According to r2SCAN meta-GGA, IrPS in #198 has a volume of 15.2 Å³ per atom.

According to r2SCAN meta-GGA, SnIn$_8$ in #139 has a volume of 26.4 Å³ per atom.

At the r2SCAN meta-GGA level, Mo$_4$Ta$_5$Ti in #123 shows a volume of 16.8 Å³ per atom.

According to DFT-LDA, InGa2Te2 in R3m has a volume of 25.3 Å³ per atom.

At the EAM (force field) level, Au$_2$Ag in #12 shows a volume of 16.8 Å³ per atom.

At the r2SCAN+rVV10 level, SiTeSe in #14 shows a volume of 31.2 Å³ per atom.

According to r2SCAN+U, ScCoCuF$_7$ in #36 has a volume of 14.2 Å³ per atom.

According to r2SCAN meta-GGA, Ga$_6$Ag$_2$Ba in #71 has a volume of 21.5 Å³ per atom.